Computed values

Q: What does r2SCAN+rVV10 give for Sn4Pt4Mn3Li (P-43m)?
A: The cell volume is 235.8 Å³ and the number of atoms in the cell is 12.

Task: estimate the GFN1-xTB (tight binding) result for Sn (Pm-3m).
Answer: unit cell volume 24.39 Å³ and number of atoms in the cell 1

Task: estimate the CHGNet 0.3.0 (machine-learned potential) result for zinc-blende VN (F-43m) (remark: not the ground state).
Answer: volume of the conventional unit cell (Z = 4) 89.12 Å³

Q: What does r2SCAN-L give for sphalerite-type CdSe?
A: The cell volume V is 234.3 Å³, the number of atoms in the cell is 8 and the volume per atom is 29.29 Å³.

Task: estimate the r²SCAN result for Co2Pt9 (P-3m1).
Answer: unit cell volume 161.6 Å³ and number of atoms in the cell 11

Q: What does r²SCAN give for KVN2 (R3)?
A: The volume of the conventional unit cell (hexagonal axes, Z = 9) is 629.3 Å³ and the volume per atom is 17.48 Å³.

Task: estimate the MACE-MPA-0 (machine-learned potential) result for PbAg2SiSe2Te2 (C2).
Answer: cell volume 459.2 Å³, number of formula units Z 2 and volume per atom 28.70 Å³

Q: What does GGA-PBEsol give for Ti4N (Cmmm)?
A: The unit cell volume (10 atoms) is 142.2 Å³.